Simulation summary

r²SCAN with the coupling to phonons run on tetragonal NdAg2Si2 in I4/mmm, #139 finished: γ (r2SCAN, with SOC correction if any) = 3.04 mJ/(mol K²)